Simulation summary

[HISS] C4H12Br4FeP (F-43m), under 2 GPa pressure (remark: doubtful): conduction-band effective mass = 1.75 m0
[r2SCAN+rVV10] C7H5AgN2 (P21/c): conduction-band effective mass = 4.00 m0
[r2SCAN+rVV10] copper antimony disulphide (CuSbS2) (P-1): conduction-band effective mass = 0.36 m0
[PBEsol+SOC] GdCuF6 (R-3m) (remark: doubtful: the gap is so narrow that the bands may be inverted): conduction-band effective mass = 1.07 m0